Computed values

Formula  Symmetry  Method  Remark  Result
NiH3  Pm-3m  r2SCAN  -  unit-cell volume (4 atoms) 18.38 Å³
Ta4CN3  Pm  MACE-MPA-0 (machine-learned potential)  -  unit-cell volume (Z = 1) 94.87 Å³
Ca7Ba2B18S36  P-3  r2SCAN  -  unit-cell volume 1354 Å³; number of atoms in the cell 63
Pt5ScSi  P4/mmm  r2SCAN  -  unit-cell volume (7 atoms) 109.5 Å³
BaReF6  R-3m  r2SCAN  -  unit-cell volume (hexagonal axes, 24 atoms) 357.8 Å³; volume per atom 14.91 Å³
Ti2CS  R3m  PET-OMat-S (machine-learned potential)  -  unit-cell volume (hexagonal axes) 150.2 Å³; number of formula units Z 3
SrPt2GeAl  I-4m2  r2SCAN  -  unit-cell volume 199.7 Å³; number of formula units Z 2
Fe2PtNi  P3m1  PBE  -  unit-cell volume (4 atoms) 51.83 Å³
Sn6CuAg5  P-3m1  MS2  -  unit-cell volume 258.8 Å³; number of atoms in the cell 12
Ag2PdNiO4  P2/m  HSE06  -  unit-cell volume 100.4 Å³; number of formula units Z 1
sillimanite (Al2SiO5)  -  PBEsol  -  unit-cell volume 334.9 Å³; number of atoms in the cell 32
Co4Mn5V  P4/mmm  PBEsol  doubtful  unit-cell volume 111.7 Å³; number of formula units Z 1